Calculated properties

Formula & Symmetry & Theory & Remark & Result \\
\hline
Co-Pt compound CoPt & R-3m, No. 166 & PET-OMat-S (machine-learned potential) & - & unit cell volume (hexagonal axes) 163.0 Å³; number of formula units Z 6 \\
zirconium titanium vanadium nitride Zr3TiVN5 & Imm2, No. 44 & r²SCAN & not the ground state & unit cell volume 223.3 Å³; number of formula units Z 2 \\